Ru₂YGeSi (I4mm)
functional: DFT (r2SCAN)
EFG Vzz (Ge): 4.51 ×10²¹ V/m²
asymmetry parameter of the electric field gradient at Ge: 0.00
absolute value of the nuclear quadrupole coupling constant of germanium: 21.4 MHz
highest Ge NQR frequency: 3.57 MHz
EFG Vzz (Si): 3.34 ×10²¹ V/m²
asymmetry parameter of the electric field gradient at Si: 0.00

LaCaON (Pbcm)
functional: DFT (r2SCAN)
EFG Vzz (Ca): 2.85 ×10²¹ V/m²
asymmetry parameter of the electric field gradient at Ca: 0.37
absolute value of the nuclear quadrupole coupling constant of calcium: 2.81 MHz
highest Ca NQR frequency: 0.593 MHz
EFG Vzz (La): 13.7 ×10²¹ V/m²
asymmetry parameter of the electric field gradient at La: 0.78

Rh₄YSr₂Sb₃ (P-4m2)
functional: DFT (r2SCAN)
EFG Vzz (Sr): 2.73 ×10²¹ V/m²
asymmetry parameter of the electric field gradient at Sr: 0.12
absolute value of the nuclear quadrupole coupling constant of strontium: 20.2 MHz
highest Sr NQR frequency: 3.36 MHz
EFG Vzz (Y): 8.74 ×10²¹ V/m²
asymmetry parameter of the electric field gradient at Y: 0.00

LaPd4Cu (Cmmm)
functional: DFT (r2SCAN)
EFG Vzz (La): 10.0 ×10²¹ V/m²
asymmetry parameter of the electric field gradient at La: 0.06
absolute value of the nuclear quadrupole coupling constant of lanthanum: 50.0 MHz
highest La NQR frequency: 10.7 MHz
EFG Vzz (Cu): -3.92 ×10²¹ V/m²
asymmetry parameter of the electric field gradient at Cu: 0.85

Pd3Au4Bi (Immm)
functional: DFT (r2SCAN)
EFG Vzz (Bi): -34.8 ×10²¹ V/m²
asymmetry parameter of the electric field gradient at Bi: 0.77
absolute value of the nuclear quadrupole coupling constant of bismuth: 355 MHz
highest Bi NQR frequency: 56.2 MHz

LaScMg4 (F-43m)
functional: DFT (r2SCAN)
EFG Vzz (La): 0.00 ×10²¹ V/m²
EFG Vzz (Sc): 0.00 ×10²¹ V/m²
EFG Vzz (Mg): 0.40 ×10²¹ V/m²
asymmetry parameter of the electric field gradient at Mg: 0.00
absolute value of the nuclear quadrupole coupling constant of magnesium: 1.93 MHz
highest Mg NQR frequency: 0.579 MHz

AgTe3 (I4/mmm)
functional: r2SCAN+rVV10
EFG Vzz (Ag): 2.43 ×10²¹ V/m²
asymmetry parameter of the electric field gradient at Ag: 0.00

BaB₂S₄ (Cc)
functional: DFT (r2SCAN)
EFG Vzz (Ba): -7.45 ×10²¹ V/m²
asymmetry parameter of the electric field gradient at Ba: 0.24
absolute value of the nuclear quadrupole coupling constant of barium: 42.5 MHz
highest Ba NQR frequency: 21.5 MHz

HgNaRb₂Cl₅ (Cmc2₁)
functional: r2SCAN+rVV10
EFG Vzz (Na): 1.25 ×10²¹ V/m²
asymmetry parameter of the electric field gradient at Na: 0.83
absolute value of the nuclear quadrupole coupling constant of sodium: 3.15 MHz
highest Na NQR frequency: 1.75 MHz

SnCs₂P₂Se₆ (P2₁/c)
functional: r2SCAN+rVV10
EFG Vzz (Sn): -9.40 ×10²¹ V/m²
asymmetry parameter of the electric field gradient at Sn: 0.10

In₂PtPdSr (P4/nmm)
functional: DFT (r2SCAN)
EFG Vzz (Sr): 1.36 ×10²¹ V/m²
asymmetry parameter of the electric field gradient at Sr: 0.00
absolute value of the nuclear quadrupole coupling constant of strontium: 10.0 MHz
highest Sr NQR frequency: 1.67 MHz
EFG Vzz (Pd): 6.85 ×10²¹ V/m²
asymmetry parameter of the electric field gradient at Pd: 0.00

double perovskite IrMgLa₂O₆
functional: DFT (r2SCAN)
EFG Vzz (La): -10.4 ×10²¹ V/m²
asymmetry parameter of the electric field gradient at La: 0.59
absolute value of the nuclear quadrupole coupling constant of lanthanum: 51.7 MHz
highest La NQR frequency: 10.7 MHz
EFG Vzz (Mg): 0.53 ×10²¹ V/m²
asymmetry parameter of the electric field gradient at Mg: 0.83